| Compound | Space group | Theory | Result |
|---|---|---|---|
| NaLiSe2 | P3m1 | r²SCAN | unit cell volume 361.5 Å³; number of atoms in the cell 16 |
| beta-MoGe2 | - | TM | unit cell volume 89.09 Å³; number of atoms in the cell 6; volume per atom 14.85 Å³ |
| TiIr3 | I4/mmm | GGA-PBEsol | unit cell volume 113.2 Å³; number of atoms in the cell 8; volume per atom 14.15 Å³ |
| Al | P6/mmm | r2SCAN-L | unit cell volume (3 atoms) 48.72 Å³; volume per atom 16.24 Å³ |